DFT results

| formula | space group | theory | result |
|---|---|---|---|
| C14H11NO2S | P-1 | r2SCAN+rVV10 | unit cell volume (Z = 2) 567.8 Å³ |
| MgSiO3 post-perovskite | Cmcm | PBEsol | cell volume 163.5 Å³; number of atoms in the cell 20 |
| Rh2FeCr | I-4m2 | r2SCAN | volume of the conventional unit cell 107.8 Å³; number of formula units Z 2 |
| Zn7Sr2 | Cmcm | r2SCAN | unit cell volume (Z = 4) 705.2 Å³ |